| Crystal | Space group | Case | Theory | Result |
|---|---|---|---|---|
| quadruple perovskite CaCu$_3$Mn$_4$O$_{12}$ | Im$\bar{3}$, No. 204 | - | PBEsol+U | high-frequency dielectric constant ε$_∞$ 12.1; ε$_{ion}$ 18.0; refraction index 3.49; refractive index anisotropy (Δn) 0.000; reflectance in the transparent region below the gap 0.307; electronic polarisability 35.2 Å³ per formula unit |
| trigonal ordered Mg$_{0.2}$Zn$_{0.8}$O | P3m1, No. 156 | Tl-on-Mg substitution ($\mathrm{Tl_{Mg}}$) | the study of a defect (r2SCAN, against HSE06's band edges) | defect formation energy at mid-gap under the most favorable growth conditions 0.31 eV |